Simulation summary

1. C16H21NO2 in P21: r2SCAN+rVV10 hole mass along the b-axis 5.7 mₑ
2. Zn4TeSSe2 in P2221, 2 + 2 superlattice: DFT (PBEsol) m_e* 0.11 mₑ
3. ordered Hg0.5Zn0.5NiF4 in Cmmm: r2SCAN+U m_e*[010] 0.51 mₑ, effective electron mass in the c direction 0.54 mₑ, conduction-band effective mass along a 0.59 mₑ
4. Sm2SCl4 in C2/c, electron transport: HSE06 hybrid DFT max. power factor/τ (T = 300 K) 19 ×10¹⁰ W/(m K² s), max. power factor/τ (T = 600 K) 31 ×10¹⁰ W/(m K² s), max. power factor/τ (T = 900 K) 32 ×10¹⁰ W/(m K² s)
5. B2 ZnYb in Pm-3m: HSE12s N(E) within ~0.4 eV of E_F 0.501 states/eV per atom
6. CaSb in P63/mmc: TM enthalpy of formation -0.91 eV per atom
7. Cu2ScInO4 in P-3m1, Sn on In's site: r2SCAN with HSE06 band edges (remark: further charges may be stable) (+/0) thermodynamic transition level above the valence band edge 2.04 eV, (+/0) thermodynamic transition level below the conduction band edge 0.07 eV
8. a-O-Al-Mg (28.6 at.% Al and 14.3 at.% Mg, balance O), Li in an interstitial position, mean over sites: HSE06 hybrid DFT (remark: this method missed its lab check; a learned potential made the glass; only 2 of 6 sites gave a value) vertical defect level above E_v, charge state 0 to +1 3.34 eV, vertical charge transition level below the CBM, charge 0 to +1 1.90 eV
9. P-6m2 NbN(10-10) on P63mc InN(11-20): r2SCAN+rVV10 with HSE06 band edges (remark: this method failed a lab check: a barrier's change between two metals on one substrate) electron barrier height -0.817 eV, hole barrier height 1.50 eV
10. h-BN in P63/mmc, Ni dopant on a B site: r2SCAN+rVV10 with HSE06 band edges number of unpaired electrons in the -1 charge state 2, number of unpaired electrons in the -2 charge state 1
11. ordered Hf0.5Ti0.5Fe2 in F-43m: r2SCAN meta-GGA volume 13.9 Å^3/atom
12. Fm-3m Pb(100) on Fm-3m RbCl(100): r2SCAN+rVV10 (remark: this method failed a lab check: work of separation) work of interfacial separation 0.229 J m⁻²